Computed values

r²SCAN+rVV10 run on Ca2YAgTe4 (space group P2/m) finished: hole effective mass along b = 0.26 m₀, hole effective mass at 6° from [101] = 0.79 m₀, hole effective mass at 6° from [10−1] = 3.8 m₀
r2SCAN run on IrNa4O4 (space group I4/m) finished: largest phonon frequency in the Brillouin zone = 709 cm⁻¹, average phonon frequency = 292 cm⁻¹, Debye temperature from the mean lattice vibrational frequency = 560 K, maximum phonon gap width Δω_max = 110 cm⁻¹, ZPVE = 54.3 meV atom⁻¹, specific isochoric heat capacity c_v at T = 298 K = 0.534 J g⁻¹ K⁻¹
LDA run on Fe (space group Fm-3m) (remark: doubtful) finished: DOS near E_F (about ±0.2 eV) = 1.603 states/eV per atom, Fermi-surface average of v_F = 3.775 10⁵ m/s, maximum local spin moment = 0.000 Bohr magnetons; vs lab value: Fe (γ, Fm-3m): ordered moment = 0.7 μB (for Fe, neutron diffraction)
HSE06 run on RbSO2F (space group P21/m) finished: ion-clamped dielectric constant = 2.16, refractive index (RI) = 1.47, optical anisotropy Δn = 0.075, reflectivity below the band gap = 0.036, α_e = 6.37 Å³ per formula unit